Task: estimate the HSE03 result for Rh5Fe (P4/mmm).
Answer: total magnetic moment 0.00 μB per formula unit

Task: estimate the r2SCAN+U+rVV10 result for monoclinic TiSnO<sub>2</sub> (#10).
Answer: total magnetic moment 0.06 μB per formula unit

Q: What does r2SCAN+rVV10 give for cubic CuTe (#225)?
A: The total magnetic moment is 0.00 μB per formula unit.

Q: What does r2SCAN+U give for LiNi2MnO4 (Cmmm)?
A: The total magnetic moment is 0.00 μB per formula unit.

Task: estimate the DFT (r2SCAN) result for BiSn4PTe4 (Cm).
Answer: total magnetic moment 0.00 μB per formula unit

Task: estimate the DFT-PBEsol result for MnAsSe (P21/c).
Answer: total magnetic moment 1.00 μB per formula unit

Q: What does DFT (r2SCAN) give for cubic Cr<sub>2</sub>MoFe (#225) (remark: not the ground state; doubtful)?
A: The total magnetic moment is 1.77 μB per formula unit.

Q: What does r2SCAN+rVV10 give for cubic BaCd (#221)?
A: The total magnetic moment is 0.00 μB per formula unit.

Q: What does r2SCAN+U give for monoclinic SnMoO<sub>4</sub> (#15)?
A: The total magnetic moment is 0.00 μB per formula unit.

Task: estimate the r2SCAN+U result for KNpPuBr6 (P-31c).
Answer: total magnetic moment 10.00 μB per formula unit

Q: What does r2SCAN+rVV10 give for hexagonal Hf<sub>2</sub>MnO<sub>3</sub> (#190) (remark: another spin order may be lower)?
A: The total magnetic moment is 3.15 μB per formula unit.

Task: estimate the r2SCAN+rVV10 result for cubic Sn<sub>3</sub>IrF<sub>3</sub> (#204).
Answer: total magnetic moment 0.00 μB per formula unit

Task: estimate the MS2 result for rhombohedral LiCa<sub>3</sub>OsO<sub>6</sub> (#167) (remark: in its own antiferromagnetic order).
Answer: total magnetic moment 0.00 μB per formula unit

Task: estimate the DFT (r2SCAN) result for monoclinic Cd<sub>5</sub>(BO<sub>3</sub>)<sub>3</sub>Br (#8).
Answer: total magnetic moment 0.00 μB per formula unit

Task: estimate the r2SCAN+rVV10 result for rhombohedral Ca<sub>3</sub>PdPt<sub>8</sub> (#160).
Answer: total magnetic moment 0.00 μB per formula unit

Q: What does DFT (r2SCAN) give for orthorhombic Mg<sub>5</sub>Cu<sub>3</sub>Al (#21)?
A: The total magnetic moment is 0.00 μB per formula unit.

Q: What does DFT (r2SCAN) give for orthorhombic BeP<sub>2</sub> (#20)?
A: The total magnetic moment is 0.00 μB per formula unit.

Task: estimate the DFT (r2SCAN) result for monoclinic FeRhSb<sub>6</sub> (#12).
Answer: total magnetic moment 0.00 μB per formula unit

Task: estimate the r2SCAN+D4 result for tetragonal TeO<sub>2</sub> (#122).
Answer: total magnetic moment 0.00 μB per formula unit

Q: What does DFT (r2SCAN) give for Li4SbF7 (F-43m)?
A: The total magnetic moment is 0.00 μB per formula unit.

Q: What does WC give for FeNiB2 (Amm2) (remark: other calculations of this phase find no net moment)?
A: The total magnetic moment is 0.94 μB per formula unit.

Q: What does r2SCAN+rVV10 give for orthorhombic BiSbS<sub>2</sub>I<sub>2</sub> (#31)?
A: The total magnetic moment is 0.00 μB per formula unit.

Q: What does DFT (r2SCAN) give for monoclinic Pd<sub>3</sub>TeO<sub>6</sub> (#12)?
A: The total magnetic moment is 0.00 μB per formula unit.

Q: What does r2SCAN+rVV10 give for orthorhombic Ra<sub>2</sub>CdO<sub>3</sub> (#36)?
A: The total magnetic moment is 0.00 μB per formula unit.

Q: What does DFT-PBEsol give for tetragonal LaMnAs (#129) (remark: another spin order may be lower)?
A: The total magnetic moment is 0.98 μB per formula unit.

Task: estimate the r2SCAN+U+rVV10 result for monoclinic ZnMoO<sub>4</sub> (#12).
Answer: total magnetic moment 0.00 μB per formula unit

Task: estimate the DFT (r2SCAN) result for LiFeHf2F11 (C2/m) (remark: another spin order may be lower).
Answer: total magnetic moment 4.00 μB per formula unit

Task: estimate the r2SCAN+rVV10 result for AlGeTe3 (R-3).
Answer: total magnetic moment 0.00 μB per formula unit

Task: estimate the r2SCAN+SOC result for cubic MnCo (#221).
Answer: total magnetic moment 4.07 μB per formula unit

Task: estimate the DFT (LDA) result for cubic Fe<sub>13</sub>Sn<sub>3</sub> (#221).
Answer: total magnetic moment 26.99 μB per formula unit

Q: What does DFT (r2SCAN) give for Sr4HfO6 (R-3c)?
A: The total magnetic moment is 0.00 μB per formula unit.

Q: What does DFT (r2SCAN) give for B2 RhAl?
A: The total magnetic moment is 0.00 μB per formula unit.